Computed values

YAu8In2 (C2/m)
functional: r²SCAN
minimum gold–indium bond distance d_min: 2.88 Å
distance between nearest gold atoms: 2.92 Å
minimum yttrium–gold bond distance d_min: 2.95 Å

Rb2AgLuF6 (I4/m)
functional: r²SCAN
minimum lutetium–fluorine bond distance d_min: 2.12 Å
minimum silver–fluorine bond distance d_min: 2.42 Å
minimum rubidium–fluorine bond distance d_min: 2.88 Å